GGA-PBE predicts that HfZrGe2Si2N8 in Pm has a unit-cell volume (14 atoms) of 188.2 Å³.

r2SCAN+rVV10 predicts that Na2LiNdBi2 in P3m1 has a unit cell volume of 161.2 Å³ and a number of formula units Z of 1.

r2SCAN+D4 gives spinel LiTi2O4 in Fd-3m a volume of the conventional unit cell of 585.8 Å³ and a number of formula units Z of 8.

GGA-PBEsol gives L11 NiCu in R-3m a unit cell volume (hexagonal axes) of 64.61 Å³ and a number of formula units Z of 3.

r²SCAN gives gadolinium aluminum garnet (Gd3Al5O12) a volume of the conventional unit cell of 1774 Å³ and a number of atoms in the cell of 160.

GGA-PBEsol gives MgO8Zn7 in Pm, monoclinic a conventional cell volume of 189.5 Å³, a number of formula units Z of 1 and a volume per atom of 11.84 Å³.

PET-MAD-S 1.6+D3(BJ) (machine-learned potential) gives C3H5Br5NNb in Pna21, orthorhombic a unit cell volume of 1184 Å³ and a number of formula units Z of 4.

GGA-PBE predicts that FeLaSb2 in P4/nmm, tetragonal has a unit cell volume of 200.8 Å³ and a number of atoms in the cell of 8.

r²SCAN gives B4Ir3Mg in Cmcm, orthorhombic a unit cell volume of 343.7 Å³, a number of formula units Z of 4 and a volume per atom of 10.74 Å³.

PET-OMat-S+D3(BJ) (machine-learned potential) predicts that S7Sn4Te in P3m1, trigonal has a unit cell volume of 287.7 Å³ and a number of formula units Z of 1.

HSE gives PtRhW in P4/nmm, tetragonal a volume of the unit cell (Z = 2) of 88.95 Å³.

PET-OMAD-S (machine-learned potential) gives AgAl in P213 a cell volume V (8 atoms) of 130.4 Å³ and a volume per atom of 16.30 Å³.

GGA-PBEsol gives BeMg3O4 in P3m1 a unit cell volume of 85.57 Å³ and a number of formula units Z of 1.

GGA-PBEsol predicts that Na2PtS2 in Cmc21 has a cell volume of 397.3 Å³ and a number of atoms in the cell of 20.

HSE predicts that LiNaGa2S4 in I-4 (remark: doubtful: two programs disagree under PBEsol) has a volume of the conventional unit cell of 348.6 Å³ and a number of atoms in the cell of 16.

GGA-PBEsol predicts that Cd5STe4 in Cm, monoclinic has a unit cell volume of 644.3 Å³ and a number of formula units Z of 2.

GGA-PBE gives As3Ga3InN in Pmm2, orthorhombic a unit cell volume (8 atoms) of 172.3 Å³.

r2SCAN+D4 predicts that boron nitride in P3112, trigonal has a conventional cell volume of 54.00 Å³ and a number of formula units Z of 3.

PET-OMat-S (machine-learned potential) gives NbSi4W in Amm2, orthorhombic a unit-cell volume of 173.5 Å³ and a number of atoms in the cell of 12.

SevenNet-0 (machine-learned potential) predicts that AlLuO8Ta2 in Immm, orthorhombic has a unit-cell volume (Z = 2) of 283.1 Å³.

r²SCAN predicts that H2ZnZr2 in I4/mmm, tetragonal has a cell volume of 128.8 Å³, a number of formula units Z of 2 and a volume per atom of 12.88 Å³.

PET-OMat-S (machine-learned potential) gives Hf4ZrCo5 in P4/mmm a cell volume of 158.4 Å³, a number of atoms in the cell of 10 and a volume per atom of 15.84 Å³.

r²SCAN predicts that CuNi2Se6 in Pnnm, orthorhombic has a unit cell volume (Z = 2) of 339.5 Å³ and a volume per atom of 18.86 Å³.

r2SCAN+rVV10 predicts that C15H10O2 in P-1, triclinic has a unit-cell volume (54 atoms) of 503.8 Å³.